First-principles data

Crystal, Space group, Method, Result
InGa3As2Bi2, Amm2, r2SCAN+D4, cell volume V 453.0 Å³; number of formula units Z 2
NbRb3Se3Te, R3m, r2SCAN+D3(BJ), volume of the conventional unit cell (hexagonal axes) 876.9 Å³; number of atoms in the cell 24; volume per atom 36.54 Å³